DFT results

compound & space group & system & functional & δ_IS (Ir, rel. to Ir metal) [mm/s] \\
\hline
IrRhSb6 & C2/m & recoil-free γ-ray resonance absorption by iridium-193 & r2SCAN+rVV10 & -0.38 \\
HgIrTi6 & Pm-3 & recoil-free γ-ray resonance absorption by iridium-193 & DFT-r2SCAN & 1.81 \\
Ir2CoTi3 & P4/mmm & recoil-free γ-ray resonance absorption by iridium-193 & DFT-r2SCAN & 1.32 \\